DFT results

rhombohedral Ti2GeC in R-3m, no. 166 by r²SCAN+D3(BJ)-ATM → cell volume V (hexagonal axes) 159.4 Å³, number of atoms in the cell 12
NiCu5 in C2/m by DFT-r2SCAN → cell volume V (Z = 2) 135.1 Å³, volume per atom 11.26 Å³
orthorhombic MnPt2 in Pnma, no. 62 by MACE-MPA-0 (machine-learned potential) → cell volume V 182.6 Å³, number of formula units Z 4, volume per atom 15.22 Å³
cubic Gd3SnN in Pm-3m, no. 221 by DFT-PBEsol → cell volume V (5 atoms) 110.1 Å³, volume per atom 22.02 Å³
lonsdaleite germanium by DFT-PBEsol → cell volume V (4 atoms) 91.25 Å³
cubic strontium sulfate in F-43m, no. 216 by DFT-r2SCAN → cell volume V (Z = 4) 363.4 Å³
AgAl3 in Cmmm by PET-OMat-S (machine-learned potential) → cell volume V (Z = 2) 134.2 Å³
CeMnO3 perovskite in Pnma, no. 62 by DFT-r2SCAN → cell volume V (Z = 4) 242.4 Å³, volume per atom 12.12 Å³
orthorhombic NaMnBi in Cmcm, no. 63 by r²SCAN+rVV10 → cell volume V (Z = 4) 301.6 Å³
tetragonal Zr2Ni2Ge in P4/mbm, no. 127 by DFT-r2SCAN → cell volume V 159.4 Å³, number of formula units Z 2
RbAu in P-6m2 by DFT (LDA) → cell volume V 71.87 Å³, number of atoms in the cell 2
rhombohedral La2Rh in R-3m, no. 166 by DFT-PBEsol (remark: doubtful: it relaxed to a cell whose proportions differ from the given one's by over 8%) → cell volume V (hexagonal axes, 9 atoms) 264.3 Å³
TiHfMoC3 in Imm2 by PET-OMAD-S (machine-learned potential) → cell volume V (Z = 2) 128.5 Å³, volume per atom 10.71 Å³
Sc4SbTe3 in Pmmm by MACE-MPA-0 (machine-learned potential) → cell volume V (Z = 1) 205.6 Å³
tetragonal TiWRu4Al2 in P4/mmm, no. 123 by AM05 → cell volume V (8 atoms) 110.0 Å³, volume per atom 13.75 Å³
MoCo4Cu in I422 by DFT-r2SCAN → cell volume V 150.5 Å³, number of atoms in the cell 12
rhombohedral LiAgI2 in R-3m, no. 166 by r²SCAN+rVV10 → cell volume V (hexagonal axes) 329.3 Å³, number of formula units Z 3, volume per atom 27.44 Å³
tetragonal LaMoO4 in I41/a, no. 88 by DFT-HSE06 → cell volume V 340.1 Å³, number of atoms in the cell 24
monoclinic ordered In0.5Ga0.5S0.25Te0.25Se0.5 in Pm, no. 6 by rVV10 → cell volume V (8 atoms) 231.8 Å³
tetragonal CSi3 in P-4m2, no. 115 by DFT-PBEsol → cell volume V 58.31 Å³, number of formula units Z 1
cubic antimony(III) oxide in Fd-3m, no. 227 by r²SCAN+D3 → cell volume V 1374 Å³, number of atoms in the cell 80
cubic V6OsCo in Pm-3, no. 200 by SevenNet-l3i5 (machine-learned potential) → cell volume V 104.8 Å³, number of formula units Z 1
tetragonal Mg2HfPb in P4/mmm, no. 123 by PET-MAD-S 1.6 (machine-learned potential) → cell volume V 88.26 Å³, number of atoms in the cell 4
orthorhombic InGa3AlAs5 in Imm2, no. 44 by SevenNet-0 (machine-learned potential) → cell volume V 496.7 Å³, number of formula units Z 2